| Formula | Space group | Functional | Cell volume (Z = 4) [Å³] |
|---|---|---|---|
| GaMnCrW | F-43m, #216 | DFT (r2SCAN) | 209.0 |